Simulation summary

Calculations on Zr6Ag3Al2In [Cmmm, #65] with HSE03 yield a unit cell volume (Z = 2) of 478.3 Å³ and a volume per atom of 19.93 Å³.
With hybrid DFT (HSE06), we obtain for Ir4Tl4AlB [C2/m, #12] a unit cell volume of 350.9 Å³ and a number of atoms in the cell of 20.
With PET-MAD-S 1.6 (machine-learned potential), we obtain for Cu2AuIn [F-43m, #216] a unit cell volume (16 atoms) of 249.2 Å³ and a volume per atom of 15.57 Å³.
Calculations on CrMnSi4 [Cmmm] with DFT (r2SCAN) yield a unit cell volume of 139.1 Å³ and a number of formula units Z of 2.
Calculations on Bi2Te3-type In2Te3 [R-3m, #166] with HSE06+D3(BJ) yield a unit cell volume (hexagonal axes, Z = 3) of 434.2 Å³.
Calculations on Zn3HgS3Se [Pm, #6] with r2SCAN+D4 yield a unit cell volume (8 atoms) of 172.3 Å³.
With MACE-MPA-0 (machine-learned potential), we obtain for SmPd2Ga2 [I4/mmm, #139] (remark: doubtful: it relaxed to a cell whose proportions differ from the given one's by over 8%) a unit cell volume of 192.8 Å³ and a number of atoms in the cell of 10.
Calculations on GdSbO4 [P2/c, #13] with DFT (r2SCAN) yield a unit cell volume of 155.0 Å³ and a number of atoms in the cell of 12.
Calculations on orthorhombic LaFeO3 with hybrid DFT (HSE06) yield a unit cell volume (Z = 4) of 242.4 Å³ and a volume per atom of 12.12 Å³.
With SevenNet-l3i5 (machine-learned potential), we obtain for PdAuCuZn [Pmmm] a unit cell volume of 59.20 Å³ and a number of atoms in the cell of 4.
Calculations on TiCo2P2 [I4/mmm] with DFT (r2SCAN) yield a unit cell volume of 120.3 Å³ and a number of formula units Z of 2.
Calculations on V3W4N7 [P3m1, #156] with DFT (r2SCAN) yield a unit cell volume (Z = 1) of 133.1 Å³.